Simulation summary

formula & symmetry & case & method & bulk modulus [GPa] \\
\hline
Mg$_4$Zr$_3$ & I4/mmm & - & r²SCAN & 60 \\
Lu$_2$C & R$\bar{3}$m & - & HISS & 82 \\
Ca$_3$MgO & Pm$\bar{3}$m & - & HSE06 & 43 \\
Ta$_2$V$_3$Mn & R$\bar{3}$m & - & r²SCAN & 229 \\
CsHTe & I4/m & - & r²SCAN+rVV10 & 13 \\
Cd$_4$TeSe$_3$ & P$\bar{4}$3m & - & PET-OMAD-S (machine-learned potential) & 48 \\
Sc$_4$Zn$_2$SeS & Amm2 & periodic 1/1 multilayer & PET-MAD-S 1.6 (machine-learned potential) & 77 \\
Sn$_7$Ge$_6$Pb$_3$ & Pm & - & SevenNet-l3i5 (machine-learned potential) & 42 \\
HfSnF$_6$ & P2/c & - & r²SCAN+rVV10 & 51 \\
Pd$_4$ZnIn$_3$ & P4/mmm & - & r²SCAN & 139 \\
GdPt$_2$In & P6$_3$/mmc & - & r²SCAN & 131 \\
CaPd$_3$O$_6$ & Cmmm & - & r²SCAN & 187 \\